At the r²SCAN level, trigonal Hf6C (space group P-3m1) shows a total magnetic moment per formula unit of 0.00 μB.
According to r²SCAN+U, monoclinic Ni2CuRb3F9 (space group C2/m) has a total magnetic moment of 0.00 μB per formula unit.
According to r²SCAN+rVV10, tetragonal ZnBaBr4 (space group I41/a) has a net moment of 0.00 μB per formula unit.
At the r²SCAN level, orthorhombic Ru3VSi (space group Cmcm) shows a magnetic moment of 0.00 μB per formula unit.
According to r²SCAN, orthorhombic ThCaB2N2 (space group Amm2) has a net magnetic moment of 0.00 μB per formula unit.
According to r²SCAN, YMnAl (space group Amm2) has a total magnetic moment of 1.00 μB/formula unit.
At the HSEsol level, garnet-type Al2Co3Si3O12 (remark: in its own antiferromagnetic order) shows a net moment per formula unit of 0.00 μB.
According to HSEsol, monoclinic Mg4Cu8Ge4NTe15 (space group Cm) has a magnetic moment of 0.00 μB per formula unit.
At the HSE level, tetragonal Li8Cr (space group I4/mmm) (remark: another spin order may be lower) shows a net magnetic moment of 5.03 μB/formula unit.
At the r²SCAN+rVV10 level, hexagonal AuBa2LiSb2 (space group P-6m2) shows a magnetic moment of 0.00 μB/formula unit.
According to r²SCAN, Ba3YN3 (space group P1) (remark: the magnetic order is undecided) has a total spin moment per formula unit of 0.10 μB.
According to r²SCAN, monoclinic VZn2SeO7 (space group P21) (remark: another spin order may be lower) has a net moment of 1.00 μB per formula unit.
At the r²SCAN level, Mn6FeAlSi2 (space group Cmcm) shows a total spin moment per formula unit of 0.00 μB.
According to HSE, monoclinic Co16CdGe7O32 (space group Cm) has a total spin moment per formula unit of 0.00 μB.
According to r²SCAN, ε-SnAg3 has a net magnetic moment per formula unit of 0.00 μB.
According to HSE, cryolite-type CrNa3F6 (remark: the magnetic order is undecided) has a magnetic moment of 3.0 μB per formula unit.
According to RPBE, TaFe (space group Pm-3m) has a magnetic moment of 0.92 μB per formula unit.
According to r²SCAN+rVV10, monoclinic MnPSe4 (space group C2/m) has a total spin moment of 2.39 μB/formula unit.
At the r²SCAN+rVV10 level, HgPo (space group P42/mnm) shows a net magnetic moment of 0.00 μB/formula unit.
According to r²SCAN, trigonal Li2GeF6 (space group P-31m) has a net magnetic moment per formula unit of 0.00 μB.
At the GGA-PBE level, orthorhombic Th2La2GeS5 (space group Pmn21) shows a magnetic moment per formula unit of 0.00 μB.
According to r²SCAN, Hf3ZrCo (space group Cmmm) has a net magnetic moment of 0.00 μB per formula unit.
At the r²SCAN level, orthorhombic PtCs2Sb2 (space group Cmmm) (remark: the magnetic order is undecided) shows a net magnetic moment of 0.00 μB per formula unit.
According to r²SCAN, monoclinic PtTi (space group P21/m) (remark: the magnetic order is undecided) has a magnetic moment of 0.00 μB per formula unit.
At the r²SCAN+rVV10 level, rhombohedral ZnGeSb2 (space group R3m) shows a total spin moment per formula unit of 0.00 μB.
According to r²SCAN+D4, rhombohedral YLa3Te6 (space group R-3c) has a magnetic moment of 0.00 μB per formula unit.
According to r²SCAN, triclinic Zn15PdP32 (space group P1) has a magnetic moment of 0.00 μB/formula unit.
At the r²SCAN level, rhombohedral FeBiO3 (space group R3c) (remark: not the ground state) shows a net magnetic moment per formula unit of 4.72 μB.
At the r²SCAN+U level, trigonal Co2NiCl6 (space group P-3m1) (remark: the magnetic order is undecided) shows a net moment of 2.00 μB/formula unit.
At the r²SCAN+rVV10 level, orthorhombic AmAgKTe3 (space group Cmcm) shows a total spin moment per formula unit of 0.00 μB.
At the r²SCAN level, tetragonal Au2LaCaLi3Te2 (space group P4/nmm) shows a magnetic moment of 0.00 μB/formula unit.
At the r²SCAN+rVV10 level, GaSb2 (space group R-3m) shows a total magnetic moment of 0.00 μB per formula unit.